First-principles data

With PBEsol, we obtain for ScWO4 in Cmmm a unit cell volume (12 atoms) of 137.9 Å³.

With MS1, we obtain for B8As3P5 in Cm a unit cell volume of 397.0 Å³ and a number of formula units Z of 2.

Calculations on barium aluminum germanide (BaAl₂Ge₂) in I4/mmm with WC yield a unit cell volume (10 atoms) of 227.3 Å³ and a volume per atom of 22.73 Å³.

Calculations on Ga₂Sc₂PN₃ in I4/mmm with MACE-MPA-0 (machine-learned potential) yield a unit cell volume of 203.1 Å³, a number of atoms in the cell of 16 and a volume per atom of 12.69 Å³.

Calculations on GeBi₄Te₇ in P3̄m1 with LDA yield a unit cell volume (12 atoms) of 382.7 Å³ and a volume per atom of 31.89 Å³.

With OFR2, we obtain for HfRhPdZn intermetallic in I4̄m2 a unit cell volume (Z = 2) of 121.5 Å³.

With WC, we obtain for SiSn in P6₃mc a unit cell volume of 109.5 Å³ and a number of formula units Z of 2.

Calculations on η-Hf₃N₂ in R3̄m with HSE06 yield a unit cell volume (hexagonal axes, Z = 3) of 208.1 Å³.

Calculations on Th3P4-type La₃S₄ with vdW-DF2 yield a unit cell volume (Z = 4) of 729.7 Å³.

With r²SCAN, we obtain for barium nitride (BaN₆) in Fddd a unit cell volume (Z = 8) of 965.0 Å³.

Calculations on wurtzite ZnO with LDA yield a unit cell volume (Z = 2) of 44.89 Å³.

With r²SCAN+D4, we obtain for Sb₂Te in P3̄m1 a unit cell volume (Z = 10) of 951.9 Å³.

Calculations on Rh₂Zn₃Sn₂ intermetallic in P6₃/mmc with r²SCAN yield a unit cell volume of 474.3 Å³, a number of atoms in the cell of 28 and a volume per atom of 16.94 Å³.

With r²SCAN+rVV10, we obtain for bismuth indium tungsten selenide (BiInWSe₅) in Pca2₁ a unit cell volume of 817.9 Å³ and a number of atoms in the cell of 32.

With r²SCAN, we obtain for ScGeO₂(BO₃) in Pnnm a unit cell volume (Z = 4) of 375.7 Å³.

Calculations on RbBrF in I4/mmm with PET-MAD-S 1.6 (machine-learned potential) yield a unit cell volume of 320.5 Å³ and a number of atoms in the cell of 12.

Calculations on Sc₂CH₂ in I4̄m2 with PET-OMat-S (machine-learned potential) yield a unit cell volume (Z = 2) of 173.6 Å³ and a volume per atom of 17.36 Å³.

With Stillinger-Weber (force field), we obtain for CdZn₃TeSSe₂ in Amm2 a unit cell volume of 392.5 Å³, a number of formula units Z of 2 and a volume per atom of 24.53 Å³.

With r²SCAN, we obtain for InGa₃PAs₃ in R3m a unit cell volume (hexagonal axes) of 564.0 Å³, a number of formula units Z of 3 and a volume per atom of 23.50 Å³.

Calculations on Ta₁₁V₂Co₁₃ intermetallic in R3̄m with PBE yield a unit cell volume (hexagonal axes, 78 atoms) of 1067 Å³.

With r²SCAN, we obtain for LuCuCdAs2 in P3m1 a unit cell volume of 107.7 Å³ and a number of formula units Z of 1.

With LDA, we obtain for ZnI2 in P42/nmc a unit cell volume (6 atoms) of 199.4 Å³.

Calculations on 2H-AlP with PBE yield a unit cell volume of 83.44 Å³ and a number of atoms in the cell of 4.

With r²SCAN, we obtain for α-Sr₃(PO₄)₂ a unit cell volume (hexagonal axes, Z = 3) of 498.4 Å³.